Computed values

Within GGA-PBEsol, rhombohedral TiMgN2 in R-3m is found to have a lowest optical phonon frequency at Γ (imaginary shown as negative) of 47.26 cm-1, a directionally averaged lattice thermal conductivity κL at room temperature of 9.355 W/(m·K), a κ_lat ⊥ c at room temperature of 10.53 W/(m·K), a c-axis phonon thermal conductivity κph at room temperature of 7.008 W/(m·K) and a κl,avg (300 K, no isotope scattering) of 9.529 W/(m·K). 9R-barium ruthenate (ε_[11-20] = -3.6%, uniaxial) was studied in GGA-PBEsol, where its lowest optical phonon frequency at Γ (imaginary shown as negative) equals 51.19 cm-1. orthorhombic HfCu2BaTe4 in I222 was studied in GGA-PBEsol, where its lowest optical phonon frequency at Γ (imaginary shown as negative) equals -57.12 cm-1. cubic InNiPdMg in F-43m was studied in SOGGA11, where its lowest optical phonon frequency at Γ (imaginary shown as negative) equals 105.5 cm-1. hexagonal BiLiSr in P-6m2 was studied in PET-OMat-S (machine-learned potential), where its lowest optical phonon frequency at Γ (imaginary shown as negative) equals 68.96 cm-1. Within PET-OMat-S (machine-learned potential), orthorhombic Zn2NiPt6 in Fmmm is found to have a lowest optical phonon frequency at Γ (imaginary shown as negative) of 84.60 cm-1. cubic Pt7Zr in Fm-3m was studied in GFN1-xTB (tight binding), where its lowest optical phonon frequency at Γ (imaginary shown as negative) equals 64.39 cm-1. Sc4Zn3Ga in R-3m was studied in PET-MAD-S 1.6 (machine-learned potential), where its lowest optical phonon frequency at Γ (imaginary shown as negative) equals 90.44 cm-1. Within HSE, tetragonal Co2YGe2 in I4/mmm (+3% equibiaxial strain in (001)) is found to have a lowest optical phonon frequency at Γ (imaginary shown as negative) of 139.3 cm-1. Within MACE-MPA-0 (machine-learned potential), BaSi2 in P6/mmm is found to have a lowest optical phonon frequency at Γ (imaginary shown as negative) of -97.20 cm-1. Within GGA-PBEsol, SnGe3 in I-42d is found to have a lowest optical phonon frequency at Γ (imaginary shown as negative) of 56.83 cm-1. orthorhombic Al3Ga2P4As in Imm2 (2 GPa) was studied in GFN1-xTB (tight binding), where its lowest optical phonon frequency at Γ (imaginary shown as negative) equals 64.33 cm-1.